Calculated properties

When a substitutional fluorine impurity at the oxygen site in a-O-Hf-Si (16.7 at.% Hf and 16.7 at.% Si, balance O) (arithmetic mean over sites, Fermi level at E_V, with respect to molecular F2 and molecular O2) is calculated with DFT-r2SCAN (remark: the same calculation in HSE06 failed its lab check; a learned potential made the glass), the formation energy (charge +1) is -2.73 eV, the formation energy (charge 0) is 1.46 eV and the formation energy (charge -1) is 5.20 eV. We ran DFT-HSE06 on a neutral oxygen vacancy in α-quartz GeO2 (neutral charge state) (remark: this method missed its lab check) and found that its formation energy (against half a free O2 molecule) is 3.20 eV. We ran DFT-r2SCAN on a substitutional gold impurity at the aluminum site in a-Al-O-N (42.9 at.% O and 14.3 at.% N, balance Al) (Δμ_Au = Δμ_Al = 0 (each vs its fcc crystal), E_F − E_VBM = 0, site average) (remark: the same calculation in HSE06 failed its lab check in oxides; a learned potential made the glass) and found that its formation energy (charge +1) is 6.95 eV, its formation energy (charge 0) is 7.45 eV, its formation energy (charge -1) is 9.33 eV and its formation energy (charge -2) is 11.32 eV. When a substitutional iron impurity at the aluminum site in a-Al-N (50 at.% N, balance Al) (site-averaged, E_F at the VBM, referenced to bcc Fe and fcc Al) is calculated with DFT-r2SCAN (remark: the same calculation in HSE06 failed its lab check in oxides; a learned potential made the glass), the formation energy (charge +1) is 2.89 eV, the formation energy (charge 0) is 3.21 eV, the formation energy (charge -1) is 4.92 eV and the formation energy (charge -2) is 7.80 eV. We ran CCSD(T) embedded in RPA+ on a neutral oxygen vacancy (on the site with bonds of Al 1.75, Al 1.75, Al 1.87 Å) in θ-Al2O3 (neutral charge state) (remark: this method missed its lab check) and found that its formation energy (against half a free O2 molecule) is 7.01 eV. When interstitial N in amorphous TiO2 (mean over sites, Fermi level at the valence band's top, against N2 molecules) is calculated with DFT-HSE06 (remark: this method failed its lab check; a learned potential made the glass), the formation energy (charge +1) is 1.13 eV, the formation energy (charge 0) is 3.48 eV, the formation energy (charge -1) is 6.40 eV, the formation energy (charge -2) is 10.16 eV and the formation energy (charge -3) is 12.59 eV. We ran DFT-HSE06 on a neutral bromine vacancy in rock-salt NaBr (neutral charge state, unpaired electrons: 1) (remark: this method missed its lab check) and found that its formation energy (against half a free Br2 molecule) is 4.25 eV. We ran RPA+ on r²SCAN's orbitals on a Schottky pair in rock-salt NaH and found that its formation energy (far apart and fully charged) is 1.98 eV. When Si on O's site in amorphous Ta2O5 (mean over sites, Fermi level at the valence band's top, against Si and O2 molecules) is calculated with DFT-r2SCAN (remark: the same calculation in HSE06 failed its lab check; a learned potential made the glass), the formation energy (charge +2) is 0.77 eV, the formation energy (charge +1) is 4.13 eV, the formation energy (charge 0) is 7.09 eV, the formation energy (charge -1) is 10.65 eV and the formation energy (charge -2) is 14.14 eV. When an interstitial hydrogen atom in a-O-Sn (33.3 at.% Sn, balance O) (mean across sites, Fermi energy at the valence band edge, with molecular H2 as the reference state) is calculated with DFT-r2SCAN (remark: the same calculation in HSE06 failed its lab check; a learned potential made the glass), the formation energy (charge +1) is -2.75 eV. We ran DFT-r2SCAN on a Schottky pair in CsCl-type CsCl (remark: not checked against measurements) and found that its formation energy (far apart and fully charged) is 1.34 eV.